First-principles data

Y4GeAs2 (I-42d) was studied in r2SCAN, where its E_form equals -1.31 eV per atom.